Calculated properties

r2SCAN predicts that the (01-12) surface of W3C (R-3c) has a specific surface energy of 3.1 J m-2.

r2SCAN+rVV10 predicts that Fm-3m TiN(100) on F-43m AlP(110) has a smallest cross-interface atomic separation of 1.99 Å and an interfacial dipole shift of -1.90 eV.

r2SCAN gives CrMnRhSi (F-43m) a Drude plasma frequency of 1.28 eV, an rms band velocity at the Fermi level of 1.37 ×10⁵ m/s, a ρ·λ of 52.0 ×10⁻¹⁶ Ω m² and a spin polarization P of the electric current of 97 %.

PET-MAD-S 1.6 (machine-learned potential) predicts that WAl$_{5}$ (R32) (under uniaxial strain of +1.2% in the [1-100] direction) (remark: without LO-TO splitting) has an ω$_{max}$(Γ) of 393 cm^-1.

PET-OMAD-S (machine-learned potential) gives Bi substituting for As (site 2 of 3) in Ga8PAs5Sb2 (Pmm2) (1 in 10) a ΔE$_{sub}$ of 1.0 eV.

r2SCAN+rVV10 predicts that ErBiCl$_{6}$ (C2) has a mean atomic volume of 30 Å3/atom.

r2SCAN predicts that Zr$_{2}$IrCu (Pmc2$_{1}$) has an electric field gradient V$_{zz}$ at Cu of 4.36 ×10²¹ V/m², a Cu quadrupolar asymmetry parameter η$_{Q}$ of 0.06, an unsigned quadrupole coupling constant (QCC) of Cu of 23.2 MHz and a maximum copper nuclear quadrupole resonance (NQR) frequency of 11.6 MHz.

PBEsol+DMFT at 600 K, paramagnetic gives Mo$_{2}$O$_{2}$BrCl$_{5}$ (Pc) a largest DMFT instantaneous on-site magnetic moment (z component) of 1.73 μ_B, a largest long-lived local moment along one axis in paramagnetic DMFT of 0.89 μ_B and an E$_{g}$ (DMFT, paramagnetic) of 0.4 eV.

r2SCAN+rVV10 predicts that Cr (110) deposited on TiAl-terminated Ti$_{3}$AlN (001) has a separation work of 3.53 J m-2, a work of adhesion (capped at twice the metal surface energy) of 3.53 J m-2, a contact angle of 82.8 degrees and an interfacial distance of 2.27 Å.

PET-OMat-S (machine-learned potential) gives Sc$_{4}$CPb$_{2}$ (I4/mmm) a lowest zone-center optical phonon frequency (negative if imaginary) of 69.11 cm^-1.

r2SCAN+rVV10 gives V$_{8}$N(100) surface (P4$_{2}$/mnm) (thickness t = 17.2 Å) an electronic DOS in a window of about ±0.2 eV centered on the Fermi energy of 0.994 states/eV per atom.

HSE06 predicts that CaSnSiO5 (C2/c) has a calculated minimum vertical gap between the valence and conduction bands of 5.51 eV.

r2SCAN predicts that CaGe(PO$_{4}$)$_{2}$ (C2/c) has a NN P–O separation of 1.50 Å, a NN Ge–O separation of 1.82 Å and a NN Ca–O separation of 2.45 Å.

PET-OMat-S (machine-learned potential) gives Ba4Sn3Ge9 (Cm) a mean atomic volume of 27 Å3/atom.

PBEsol predicts that FeCoZn (P6$_{3}$/mmc) (at the lattice parameters of FeCoSi) has a net magnetization of 1.1 Bohr magnetons per atom.

r2SCAN gives RbRuS2 (C2/c) a shear modulus of elasticity of 13 GPa and a Young's modulus of 33 GPa.

PET-OMat-S (machine-learned potential) gives TaMnNi5Rh (Pmmm) (+1.6% uniaxial strain along [010], other dimensions held) a strain energy per atom of 3.100 meV/atom and an axial stress under uniaxial loading (tensile positive) of 4.899 GPa.

r2SCAN with HSE06 band edges gives Nb$_{3}$Ir on top of c-BN (110) (remark: this method failed its lab check) a Schottky barrier to the conduction band of 2.84 eV and a Schottky barrier to the valence band of 2.95 eV.

r2SCAN predicts that Sr$_{2}$MgCu$_{3}$Ge$_{4}$ (P-4m2) has a real dielectric function ε$_{1}$(633 nm) of -5.9 and an optical dielectric constant (imaginary part, 633 nm) of 7.1.

r2SCAN+rVV10 predicts that TlCdSF (R-3m) has a calculated smallest direct gap including spin–orbit coupling (SOC) of 1.79 eV.

r2SCAN gives MgPd4Zn2Ge (P4/mmm) an unscreened Drude plasma energy of 6.71 eV, a smallest principal value of unscreened ħω_p of 6.39 eV, a lowest volume plasmon energy E$_{p}$ of 16.11 eV, a localized surface plasmon resonance quality factor −ε$_{1}$/ε$_{2}$ at 633 nm of 1.1, a solar absorptance α$_{s}$ (opaque) of 29 % and a VLT (10 nm film) of 48 %.

HSE06 gives a phosphorus substitutional on silicon (PSi) in SnSiSe$_{3}$ (P2$_{1}$/c) an ε(1+/1-) − E$_{v}$ of 1.03 eV and an E$_{c}$ − ε(1+/1-) of 1.18 eV.

r2SCAN+rVV10 with HSE06 band edges predicts that an oxygen substitutional on antimony (OSb) in Ca$_{2}$AuSb (Fm-3m) (defect formation energy minimized over growth conditions) has a defect formation enthalpy with the Fermi energy at midgap of 2.49 eV.

HSE06 + SOC gives a ZnS$_{0.875}$Se$_{0.125}$/Zn$_{0.75}$Cd$_{0.25}$S$_{0.9375}$Te$_{0.0625}$ heterostructure, (001) orientation, at the in-plane lattice constant of ZnS$_{0.875}$Se$_{0.125}$ a ΔE$_{c}$ (second layer relative to the first layer) of -0.386 eV, a ΔE$_{v}$ (first layer relative to the second layer) of -0.357 eV, a calculated band gap of the first layer of 3.178 eV and a calculated band gap of the second layer of 2.434 eV.